Simulation summary

Formula; Space group; Method; Energy above hull (E_hull) [meV atom⁻¹]; Cohesive energy [eV per atom]; DOS at EF [per eV per atom]; Band-structure Sommerfeld coefficient γ_band [mJ/(mol K²)]; Density ρ [g/cm^3]
YZrRh; P-62m; r2SCAN; 59; 5.69; 1.02; 7.20; 7.04